Simulation summary

Q: What does r²SCAN with HSE06 band edges give for a Ga atom occupying a Sn lattice site (Ga_Sn) in rutile tin dioxide in #136 (defect formation energy minimized over growth conditions) (remark: further charges may be stable)?
A: The energy of defect formation with the Fermi level at the gap centre is 1.64 eV.

Task: estimate the r²SCAN with HSE06 band edges result for Ag-site Er in AgInS2 in R-3m (optimal growth conditions for forming the defect) (remark: further charges may be stable).
Answer: energy of defect formation with the Fermi level at the gap centre -0.13 eV

Q: What does r²SCAN with HSE06 band edges give for a N atom occupying an O lattice site (N_O) in rhombohedral Y6SeO12 in #148 (18f site at (0.04, 0.18, 0.89), in equilibrium with the host's decomposition products)?
A: The energy of defect formation with the Fermi level at the gap centre is 4.99 eV.

Task: estimate the r²SCAN with HSE06 band edges result for Cl on O's site in Sr2GeO4 in Fddd (in the growth that favours it most).
Answer: energy of defect formation with the Fermi level at the gap centre 1.69 eV

Q: What does r²SCAN with HSE06 band edges give for a Cr atom occupying a Cu lattice site (Cr_Cu) in cubic Cu3La3Sb4 in #220 (defect formation energy minimized over growth conditions)?
A: The energy of defect formation with the Fermi level at the gap centre is 0.92 eV.

Q: What does r²SCAN with HSE06 band edges give for an Ag vacancy (V_Ag) in monoclinic Al2Ag2TeS3 in #5 (defect formation energy minimized over growth conditions) (remark: further charges may be stable)?
A: The energy of defect formation with the Fermi level at the gap centre is 0.19 eV.

Q: What does r²SCAN+rVV10 with HSE06 band edges give for a Mg atom occupying an Y lattice site (Mg_Y) in monoclinic In3Sc2YSe6 in #12 (defect formation energy minimized over growth conditions)?
A: The energy of defect formation with the Fermi level at the gap centre is -0.21 eV.

Q: What does r²SCAN with HSE06 band edges give for C on P's site in AlGeP in P3m1 (site 1c at 2/3 1/3 0.41, in the growth that favours it most)?
A: The energy of defect formation with the Fermi level at the gap centre is 0.89 eV.